Within r²SCAN (on a learned potential's structures, which DFT didn't relax again where its forces were small, with any size correction from that potential's own relaxations), Hf2TaO5N (space group P21/c) (ion: Cu, by: interstitial, directions: 1) is found to have an interstitial Cu migration barrier along the lowest-energy path of 2.36 eV. α-chromium phosphate was studied in r²SCAN (on a learned potential's structures, which DFT didn't relax again where its forces were small, with any size correction from that potential's own relaxations), where its interstitial Cu migration barrier along the lowest-energy path equals 0.44 eV.